Calculated properties

We ran r²SCAN on Nb3CoAl3Si2 in P-62m and found that its mean Bader charge on niobium atoms is 0.79 e, its mean Bader charge on cobalt atoms is -3.18 e, its mean Bader charge on aluminum atoms is 1.70 e and its mean Bader charge on silicon atoms is -2.15 e.

When NaHg6In in Cmmm is calculated with r²SCAN, the worst-axis ρ0λ is 18.4 ×10⁻¹⁶ Ω m².

We ran DD-RSH-CAM on BaSrAsI in R3m (under biaxial strain of -0.8% in the (11-20) plane) and found that its calculated direct gap Eg,dir is 2.533 eV.

We ran r²SCAN+rVV10 on CsUO3Br in P21/m and found that its mean Bader charge on cesium atoms is 0.89 e, its mean Bader charge on uranium atoms is 2.95 e, its mean Bader charge on oxygen atoms is -1.05 e and its mean Bader charge on bromine atoms is -0.68 e.

When electrons in LaAsO3 in P21/m is calculated with HSE06 + spin-orbit coupling, the peak thermoelectric power factor per relaxation time at 300 K is 7.7 ×10¹⁰ W/(m K² s), the peak thermoelectric power factor per relaxation time at 600 K is 21 ×10¹⁰ W/(m K² s) and the peak thermoelectric power factor per relaxation time at 900 K is 32 ×10¹⁰ W/(m K² s).

We ran r²SCAN on Sr2PtSn2 in C2/m and found that its optical reflectivity R at 450 nm is 46 %, its optical reflectivity R at 550 nm is 42 %, its optical reflectivity R at 633 nm is 42 % and its optical reflectivity R at 650 nm is 42 %.

When YMg4Rh2 in P42/mnm is calculated with r²SCAN, the principal EFG component Vzz at the Rh site is -4.48 ×10²¹ V/m² and the (Vxx − Vyy)/Vzz at the Rh site is 0.81.

When NaYB12 in Fm-3m is calculated with r²SCAN, the shortest B–B distance is 1.66 angstrom, the distance between the nearest sodium and boron atoms is 3.03 angstrom and the distance between the nearest yttrium and boron atoms is 3.03 angstrom.

When Rb3Cd2Cl2F5 in I4/mmm is calculated with r²SCAN, the shear modulus of elasticity is 17.2 GPa, the Young's modulus is 44.5 GPa, the Poisson's ratio is 0.30, the density is 4.30 g cm⁻³, the B is 35.3 GPa and the universal anisotropy is 1.4.

We ran r²SCAN with HSE06 band edges on Sb vacancy in ullmannite-type IrSbSe in P213 (in the growth that favours it most) (remark: further charges may be stable) and found that its formation energy at the VBM for charge state +2 is 2.78 eV, its formation energy at the VBM for charge state +1 is 2.94 eV, its formation energy at the VBM for charge state 0 is 3.67 eV, its formation energy at the VBM for charge state -1 is 4.71 eV, its formation energy at the VBM for charge state -2 is 5.97 eV and its formation energy at the VBM for charge state -3 is 8.46 eV.

We ran HSE06 on In5Sb3S3 in Pmm2 and found that its calculated direct gap Eg,dir is 0.349 eV.

We ran HSE06 on amorphous 38.8Al2O3-45SiO2-16.3La2O3 (mol%) (remark: a learned potential made the glass) and found that its calculated band gap Eg including band-tail states is 5.632 eV.